[PBEsol+U] Zn4SSe3 (space group P-43m): unit cell volume = 174.0 Å³, number of formula units Z = 1, volume per atom = 21.75 Å³
[LDA] ReMoSe₄ (space group P-6m2): unit cell volume (Z = 1) = 116.5 Å³
[r2SCAN] Cu₂CaBaSi₂ (space group P-3m1): conventional cell volume (6 atoms) = 134.8 Å³, volume per atom = 22.47 Å³
[r2SCAN+rVV10] Tl₃SbO₃ (space group P-3): volume of the conventional unit cell = 308.7 Å³, number of formula units Z = 2
[EAM (force field)] bcc aluminum: unit cell volume = 31.18 Å³, number of atoms in the cell = 2
[PBE] GST (space group P-1): conventional cell volume = 292.4 Å³, number of formula units Z = 1
[r2SCAN] Sc3HfO6 (space group P21/m): unit cell volume (20 atoms) = 219.8 Å³, volume per atom = 10.99 Å³
[r2SCAN+D4] Ba₃GeS₅ (space group Pnma): volume of the unit cell (Z = 4) = 994.7 Å³
[HSE06] PdTa₃ (space group Cmmm): volume of the unit cell (Z = 2) = 136.9 Å³
[r2SCAN+rVV10] GaCuBr₄ (space group I-4): unit cell volume (12 atoms) = 334.4 Å³, volume per atom = 27.87 Å³
[r2SCAN+U] Ag2NiGaF8 (space group P2/m): volume of the unit cell = 160.9 Å³, number of formula units Z = 1, volume per atom = 13.41 Å³
[HSEsol] Bi₂Mg₂O₇ (space group C2/m): unit cell volume = 316.3 Å³, number of atoms in the cell = 22
[r2SCAN] Ni₄MoNbSi₆ (space group Pm): conventional cell volume = 165.9 Å³, number of formula units Z = 1
[rev-vdW-DF2] Ga₂NP (space group P-6m2): unit cell volume (Z = 1) = 71.35 Å³, volume per atom = 17.84 Å³
[PET-OMAD-S (machine-learned potential)] Ga₂NAs (space group R3m): unit cell volume (hexagonal axes) = 199.4 Å³, number of formula units Z = 3
[r2SCAN] S-Al₂CuMg: unit cell volume = 259.5 Å³, number of atoms in the cell = 16